Ra3SbO [No. 221] by r2SCAN+rVV10 -> compression modulus 40 GPa
Nb3ZrO6 [No. 148] by r²SCAN -> rate of change of the band gap with pressure -9.9 meV/GPa, calculated dE_g/d ln V 1.46 eV, modulus of hydrostatic compression 147 GPa
Ga2Na2GeO6 [No. 12], gallium-site magnesium by r2SCAN with HSE06 band edges (remark: further charges may be stable) -> (0/−1) level relative to the valence band maximum 1.56 eV, (0/−1) level's depth below the conduction band minimum 3.59 eV
K2AgUCl8 [P2/m] by r2SCAN+U -> V/N 34.0 Å³ per atom
RbKNa2S2 [P4mm] by r2SCAN+rVV10 -> root-mean-square displacement of Rb along one axis at 0 K 0.054 Å, root-mean-square displacement of K along one axis at 0 K 0.070 Å, root-mean-square displacement of Na along one axis at 0 K 0.068 Å, root-mean-square displacement of S along one axis at 0 K 0.060 Å
GaY3S6 [No. 36], vacancy on the yttrium sublattice, Wyckoff site 8b, x = 0.18, y = 0.4, z = 0.09 by r2SCAN with HSE06 band edges (remark: further charges may be stable) -> (+3/+1) level relative to the valence band maximum 0.59 eV, (+3/+1) level's depth below the conduction band minimum 2.50 eV, (+1/−1) level relative to the valence band maximum 1.10 eV, (+1/−1) level's depth below the conduction band minimum 2.00 eV, (−1/−3) level relative to the valence band maximum 1.69 eV, (−1/−3) level's depth below the conduction band minimum 1.41 eV
AlPt15Mg4 [No. 123] by r²SCAN -> Pt 5d PDOS at EF (states/eV/Pt atom) 0.88, Al 3p PDOS at EF (states/eV/Al atom) 0.13
Bi2Sr6O11 [No. 1] by r²SCAN (remark: signs depend on the cell's orientation) -> piezoelectric stress coefficient e31 0.01 C m⁻², piezoelectric stress coefficient e32 0.00 C m⁻², piezoelectric stress coefficient e33 -0.03 C m⁻², piezoelectric stress coefficient e34 -0.01 C m⁻², piezoelectric stress coefficient e35 0.04 C m⁻², piezoelectric stress coefficient e36 -0.01 C m⁻²